{"formula": "tetragonal AlVAsO", "sg": "P4/nmm, #129", "xc": "r2SCAN meta-GGA", "unit-cell volume (8 atoms) [Å³]": 108.6}
{"formula": "tetragonal Al2Ga2In3P7", "sg": "I-4m2, #119", "xc": "PET-OMAD-S (machine-learned potential)", "unit-cell volume (Z = 2) [Å³]": 626.4}
{"formula": "rocksalt indium(III) arsenide", "xc": "HSEsol", "unit-cell volume [Å³]": 177.5, "number of formula units Z": 4}
{"formula": "rhombohedral In2CeCsI6", "sg": "R3, #146", "xc": "r2SCAN+U", "unit-cell volume (hexagonal axes) [Å³]": 1539, "number of atoms in the cell": 30, "volume per atom [Å³]": 51.29}
{"formula": "tetragonal MoVN", "sg": "P4/nmm, #129", "xc": "optB86b-vdW", "unit-cell volume (6 atoms) [Å³]": 66.16, "volume per atom [Å³]": 11.03}
{"formula": "B20 manganese silicide", "xc": "PET-OMat-S (machine-learned potential)", "unit-cell volume [Å³]": 92.46, "number of atoms in the cell": 8}
{"formula": "Zn4Ag4Ge", "sg": "I4/mmm", "xc": "HISS", "unit-cell volume (Z = 2) [Å³]": 294.4}
{"formula": "La2FeAlO6", "sg": "P4/mmm", "xc": "PET-OMat-S (machine-learned potential)", "unit-cell volume [Å³]": 113.2, "number of atoms in the cell": 10, "volume per atom [Å³]": 11.32}
{"formula": "tetragonal ZrCo2Si2", "sg": "I4/mmm, #139", "xc": "DFT (PBEsol)", "unit-cell volume (Z = 2) [Å³]": 131.3}
{"formula": "cubic Co4Nb3TaSi4", "sg": "P-43m, #215", "xc": "DFT-LDA", "unit-cell volume [Å³]": 170.1, "number of formula units Z": 1}
{"formula": "orthorhombic PtW2Ti", "sg": "Ama2, #40", "xc": "HISS", "unit-cell volume (16 atoms) [Å³]": 247.1}
{"formula": "tetragonal Au2TaZr2", "sg": "I4/mmm, #139", "xc": "r2SCAN meta-GGA", "unit-cell volume (Z = 2) [Å³]": 194.5, "volume per atom [Å³]": 19.45}
{"formula": "tetragonal Ag2PdLi2", "sg": "P4/mmm, #123", "xc": "rev-vdW-DF2", "unit-cell volume [Å³]": 147.4, "number of formula units Z": 2}
{"formula": "rhombohedral As3Se2SCl3", "sg": "R3, #146", "xc": "rVV10", "unit-cell volume (hexagonal axes, 27 atoms) [Å³]": 652.0}
{"formula": "In4GeSb2Te", "sg": "I-42m", "xc": "r2SCAN+rVV10", "unit-cell volume [Å³]": 536.3, "number of atoms in the cell": 16}
{"formula": "rhombohedral thallium bismuth disulfide", "sg": "R3m, #160", "xc": "HSE06 hybrid DFT", "unit-cell volume (hexagonal axes) [Å³]": 332.2, "number of formula units Z": 3, "volume per atom [Å³]": 27.69}
{"formula": "tetragonal PdK2H2", "sg": "I4/mmm, #139", "xc": "MS2", "unit-cell volume [Å³]": 206.6, "number of atoms in the cell": 10}
{"formula": "orthorhombic SnCaSr", "sg": "Pnma, #62", "xc": "r2SCAN meta-GGA", "unit-cell volume [Å³]": 420.0, "number of atoms in the cell": 12}
{"formula": "cubic PbAgLi2", "sg": "F-43m, #216", "xc": "r2SCAN meta-GGA", "unit-cell volume [Å³]": 300.2, "number of formula units Z": 4, "volume per atom [Å³]": 18.76}
{"formula": "In2GaP2As", "sg": "I-4m2", "xc": "DFT-LDA", "unit-cell volume [Å³]": 285.9, "number of atoms in the cell": 12}
{"formula": "MoAl5", "sg": "R-3c", "xc": "DFT (PBE)", "unit-cell volume (hexagonal axes, Z = 6) [Å³]": 557.9}
{"formula": "rhombohedral SnCd2GeO6", "sg": "R3, #146", "xc": "MACE-MPA-0 (machine-learned potential)", "unit-cell volume (hexagonal axes, 30 atoms) [Å³]": 352.9}
{"formula": "monoclinic Sc3YCNS2", "sg": "C2/m, #12", "xc": "r2SCAN+D3(BJ)", "unit-cell volume (Z = 4) [Å³]": 496.3}
{"formula": "rhombohedral Sr2SeTe", "sg": "R-3m, #166", "xc": "DFT (PBEsol)", "unit-cell volume (hexagonal axes) [Å³]": 393.3, "number of formula units Z": 3}
{"formula": "Sr3Zn3Bi2AsH3", "sg": "R3", "xc": "r2SCAN meta-GGA", "unit-cell volume (hexagonal axes) [Å³]": 764.2, "number of atoms in the cell": 36, "volume per atom [Å³]": 21.23}
{"formula": "zinc-blende SiGe", "sg": "F-43m", "xc": "DFT (PBE)", "unit-cell volume [Å³]": 175.5, "number of formula units Z": 4}
{"formula": "orthorhombic Y4SbS3", "sg": "Cmmm, #65", "xc": "r2SCAN meta-GGA", "unit-cell volume [Å³]": 372.8, "number of formula units Z": 2}
{"formula": "C5H3ClN2O2", "sg": "P1", "xc": "vdW-DF3-opt1", "unit-cell volume (Z = 1) [Å³]": 141.0, "volume per atom [Å³]": 10.85}
{"formula": "Bi2SSe2", "sg": "C2/m", "xc": "PET-MAD-S 1.6 (machine-learned potential)", "unit-cell volume [Å³]": 600.4, "number of formula units Z": 4}
{"formula": "orthorhombic Fe4EuCaSi4", "sg": "Cmmm, #65", "xc": "PET-OMat-S (machine-learned potential)", "unit-cell volume [Å³]": 312.4, "number of atoms in the cell": 20}
{"formula": "orthorhombic Mo2GeSi3", "sg": "Aem2, #39", "xc": "DFT (PBE)", "unit-cell volume [Å³]": 339.0, "number of formula units Z": 4}
{"formula": "monoclinic silicon(II) sulfide", "sg": "C2/c, #15", "xc": "r2SCAN+rVV10", "unit-cell volume [Å³]": 346.4, "number of formula units Z": 8}